{"formula": "HfO2 (010) [Pbca] deposited on Sc4C3 (100) [I-43d]", "xc": "r2SCAN+rVV10 with HSE06 band edges", "valence band offset Ev(HfO2) − Ev(Sc4C3) [eV]": -5.26, "conduction band offset Ec(HfO2) − Ec(Sc4C3) [eV]": -0.22}
{"formula": "monoclinic ZnWO4", "xc": "derived from HSE06, and from the Bethe-Salpeter equation (on r2SCAN's bands, from G0W0's gap), with any spin-orbit correction", "first bright exciton energy with spin-orbit correction [eV]": 4.02}
{"formula": "Cs2ZrF6", "sg": "P-3m1, no. 164", "case": "scandium replacing zirconium", "xc": "r2SCAN with HSE06 band edges", "remark": "further charges may be stable", "full width at half maximum of the emission band at 300 K for electron capture at charge 0 [eV]": 0.99}
{"formula": "AsSeCl", "sg": "P3m1, no. 156", "case": "-1.5% biaxial strain in the (0001) plane", "xc": "HSE06+D3", "unit-cell edge length a [Å]": 3.640, "c lattice constant [Å]": 6.224, "ρ_calc [g/cm^3]": 4.402, "avg. NN distance rNN [Å]": 2.600, "minimum first-shell coordination distance d_min of Se [Å]": 2.557, "first-shell Se bond distance (max.) [Å]": 2.557}
{"formula": "Ba2Sn3O8", "sg": "C2/m, no. 12", "case": "mobile holes (h⁺)", "xc": "r2SCAN with spin–orbit coupling", "thermoelectric power at 300 K and a carrier density of 1e+18 cm⁻³ [μV K⁻¹]": 662, "thermoelectric power at 300 K and a carrier density of 1e+19 cm⁻³ [μV K⁻¹]": 464, "thermoelectric power at 300 K and a carrier density of 1e+20 cm⁻³ [μV K⁻¹]": 267, "thermoelectric power at 300 K and a carrier density of 1e+21 cm⁻³ [μV K⁻¹]": 84}
{"formula": "Mn6Si2B", "sg": "P-62m, no. 189", "xc": "r2SCAN", "elastic stiffness C11 [GPa]": 266, "elastic stiffness C12 [GPa]": 47.2, "elastic stiffness C13 [GPa]": 94.2, "elastic stiffness C33 [GPa]": 199, "elastic stiffness C44 [GPa]": 136}
{"formula": "Ba2Ga6O11", "sg": "Pnnm, no. 58", "case": "hydrogen at an interstitial site", "xc": "HSE06", "trap level Et − Ev (+/-) [eV]": 3.62, "trap depth Ec − Et (+/-) [eV]": 0.92}
{"formula": "BaMnTeO6", "sg": "P312, no. 149", "case": "at 600 K", "xc": "r2SCAN+U", "κL along a in a single 100 nm grain [W/(m K)]": 4.0, "κL along b in a single 100 nm grain [W/(m K)]": 4.0, "c-axis lattice thermal conductivity of a single 100 nm grain [W/(m K)]": 1.8}